Task: estimate the DFT-r2SCAN result for ScZr3N4 in Pm-3m.
Answer: r2SCAN square-wire resistivity ρ (w = 8 nm, T = 300 K) 20.2 μΩ cm

Q: What does DFT-r2SCAN give for Ti2Cu in I4/mmm?
A: The r2SCAN square-wire resistivity ρ (w = 8 nm, T = 300 K) is 44.5 μΩ cm.